Computed values

hexagonal Nb3FeTe6 (space group P6_322, No. 182) by r2SCAN+rVV10 -> energy above hull 41 meV/atom, cohesive energy 4.48 eV/atom, states at Fermi level 0.45 per eV per atom, unenhanced Sommerfeld coefficient 10.6 mJ/(mol K²), density 7.44 g/cm³, formation energy with spin-orbit coupling -0.445 eV/atom